Calculated properties

According to PBE+D3(BJ), a sheet of BiSb3Te6 (space group Pm) (1 layer) has an energy of cleavage of 0.45 J m-2.
At the PBE+D3(BJ) level, a free-standing 2D crystal of InAlSe2Te (space group #8) (1L nanosheet) shows an energy of cleavage of 0.32 J m-2.
According to r2SCAN+D3(BJ), a free-standing 2D crystal of MoSeTe (space group #160) (2 ML) has an energy of cleavage of 0.50 J m-2.
At the PBE+D3(BJ) level, a free-standing 2D crystal of HfZrS3Te (space group #8) (2 ML) shows an energy of cleavage of 0.41 J m-2.
At the PBE+D3(BJ) level, a free-standing 2D crystal of SbGaSe2Te (space group #160) (2 ML) shows an energy of cleavage of 0.50 J m-2.
At the rVV10 level, a free-standing 2D crystal of VSnS4 (space group #12) (1L nanosheet) shows an energy of cleavage of 0.41 J m-2.
At the rev-vdW-DF2 level, a free-standing 2D crystal of boron nitride (BN) (space group #42) (1L nanosheet) shows an energy of cleavage of 0.34 J m-2.
At the rev-vdW-DF2 level, a free-standing 2D crystal of alpha-germanium monoselenide (4 ML) shows an energy of cleavage of 0.49 J m-2.
At the PBE+D3 level, a free-standing 2D crystal of β-lead monoxide (space group #57) (1L nanosheet) shows an energy of cleavage of 0.33 J m-2.
According to SevenNet-0+D3(BJ) (machine-learned potential), a free-standing 2D crystal of indium(II) telluride (InTe) (space group #194) (2 ML) has an energy of cleavage of 0.33 J m-2.
According to PBE+D3(BJ), a free-standing 2D crystal of HfTiN2Cl2 (space group #11) (1L nanosheet) has an energy of cleavage of 0.25 J m-2.
According to MACE-MPA-0+D3(BJ) (machine-learned potential), a free-standing 2D crystal of InSbSTe2 (space group #160) (1L nanosheet) has an energy of cleavage of 0.45 J m-2.
According to DFT (LDA), a free-standing 2D crystal of 4H-tin(IV) sulfide (2 ML) has an energy of cleavage of 0.22 J m-2.
At the DFT (LDA) level, a free-standing 2D crystal of thallous oxide (Tl2O) (space group #166) (2 ML) shows an energy of cleavage of 0.31 J m-2.
According to PET-OMAD-S+D3(BJ) (machine-learned potential), a free-standing 2D crystal of Pt3S2Se4 (space group #12) (1L nanosheet) has an energy of cleavage of 1.00 J m-2.
At the PBE+D3(BJ) level, a free-standing 2D crystal of NbWTe4 (space group #31) (2 ML) shows an energy of cleavage of 0.71 J m-2.
According to WC, a free-standing 2D crystal of tantalum(IV) selenide (TaSe2) (space group #194) (3 ML) (remark: doubtful: it includes the strain energy of another functional's geometry) has an energy of cleavage of 0.06 J m-2.
According to r2SCAN+D3(BJ)-ATM, a free-standing 2D crystal of InGaTe2 (space group #186) (3 ML) has an energy of cleavage of 0.21 J m-2.
According to r2SCAN+D3(BJ), a free-standing 2D crystal of HfSSe (space group #12) (5 ML) has an energy of cleavage of 0.34 J m-2.
According to PBE+D3(BJ), a sheet of InGaS2 (space group P-3m1) (1 layer) has an energy of cleavage of 0.29 J m-2.
At the PBE+D3(BJ) level, a free-standing 2D crystal of CdGeI4 (space group #6) (3 ML) shows an energy of cleavage of 0.22 J m-2.
According to PBE+D3(BJ), a sheet of In2SeS (space group P3m1) (1 layer) has an energy of cleavage of 0.30 J m-2.
According to DFT (LDA), a sheet of GeSb2Se4 (space group R3m) (2 layers) has an energy of cleavage of 0.38 J m-2.
According to DFT (LDA), a free-standing 2D crystal of gallium(II) telluride (GaTe) (space group #160) (3 ML) (remark: doubtful: it includes the strain energy of another functional's geometry) has an energy of cleavage of 0.19 J m-2.